crystal, symmetry, system, method, remark, result
Ba2Pd4InSn3, P-4m2, -, r²SCAN, -, ωp 4.12 eV; Fermi-surface rms average of vF 4.94 ×10⁵ m/s; λ × ρ0 15.2 ×10⁻¹⁶ Ω m²; min. plasma freq. 3.41 eV; largest principal plasma frequency 4.44 eV; best-axis ρλ 12.7 ×10⁻¹⁶ Ω m²
Hf3Rh6Zn2Ga, Immm, -, GGA-PBEsol, -, lowest optical phonon frequency at Γ (imaginary shown as negative) 85.58 cm^-1
Hg3 Se4 Tl2, "C2/c, no. 15", "Se-site S (site 1 of 2), 1 of 16 replaced", HSE06, -, substitution energy E_sub 0.14 eV
Eu8In3, P-1, 151Eu Mössbauer spectrum, r²SCAN, -, average Mössbauer isomer shift (IS) referenced to EuF3 -6.8 mm/s
Gd1 O12 Y7, "I212121, no. 24", -, r²SCAN, -, "high-frequency edge of the phonon DOS 608 cm^-1; ωLO,max at Γ 605 cm^-1; first moment of the normalized phonon density of states 316 cm^-1; first-moment Debye temperature 607 K; widest phononic band gap 32 cm^-1; zero-point energy 58.8 meV atom⁻¹"
Mg2PdAuAl, C2/c, -, WC, -, density of states within about 0.4 eV of the Fermi energy 0.349 states/eV per atom
a-SiO2 covered by Pt3W, -, -, r²SCAN with HSE06 band edges, a learned potential made the glass; doubtful, EF − Ev at the interface 4.39 eV
MgIn2SnO6, P-3m1, -, rev-vdW-DF2, -, atomic volume 13.1 Å³/atom